Calculated properties

When TlCuPdF5 (space group No. 74) is calculated with r²SCAN+U, the maximum integrated spin magnetization within an atomic sphere is 0.81 μ_B, the avg. spin splitting (VBM − 1 eV to VBM) is 0.006 eV, the average spin splitting within 1 eV above the conduction band minimum is 0.024 eV and the energy of the most stable non-altermagnetic spin configuration with respect to the most stable altermagnetic one is 0.0 meV per magnetic atom. We ran r²SCAN+rVV10 on TlErCdCl6 (space group P-31c) (remark: 4f levels left out) and found that its E_above_hull is 29 meV/atom, its density is 4.29 g/cm^3 and its E_form (SOC) is -1.920 eV atom⁻¹. We ran HISS on Ru2Al3 (space group No. 139) and found that its density of states within about 0.4 eV of the Fermi energy is 0.177 states/eV per atom. We ran r2SCAN on Mn12Ru17 (space group No. 217) and found that its maximum atomic magnetic moment μ_max is 3.10 μ_B, its spontaneous magnetization is 0.00 T, its magnitude of the spin polarisation of the Fermi-level density of states is 0.00 % and its magnetic energy difference ΔE = E_other − E_FM (lowest-energy other order) is -360 meV per magnetic atom.